Calculated properties

- Au₂BaS₂ (space group I4₁/amd): full matrix elements in PBEsol, on HSE06's bands μn computed using full matrix elements 37 cm²/Vs